Simulation summary

Co₄HfNbSi₄ in Cmmm by r2SCAN -> conventional cell volume (20 atoms) 256.3 Å³, volume per atom 12.82 Å³
Cs2MgAuAs in P63/mmc by r2SCAN -> conventional cell volume (Z = 2) 383.2 Å³
Na2PdH2 in I4/mmm by r2SCAN -> conventional cell volume 140.9 Å³, number of atoms in the cell 10, volume per atom 14.09 Å³
SnGe in F-43m by PET-OMat-S (machine-learned potential) -> conventional cell volume 240.0 Å³, number of formula units Z 4
PtSeTe in P2₁/m by PBEsol -> conventional cell volume (Z = 2) 131.8 Å³, volume per atom 21.97 Å³
ZrTi₃Si₂Ge₂ in Pm by PBE -> conventional cell volume 131.6 Å³, number of formula units Z 1, volume per atom 16.45 Å³
C₁₂H₂₅NO₅ in P1 by r2SCAN+rVV10 -> conventional cell volume 338.0 Å³, number of formula units Z 1, volume per atom 7.860 Å³
SrAl2ZrO6 in P-3m1 by PBE -> conventional cell volume 123.9 Å³, number of atoms in the cell 10